| Compound | Symmetry | System | Theory | Mean tensile surface stress (τ11 + τ22)/2 [N/m] |
|---|---|---|---|---|
| orthorhombic C2 Tc1 U1 (100) | Pnma, no. 62 | UTc termination above C | r2SCAN meta-GGA | 0.4 |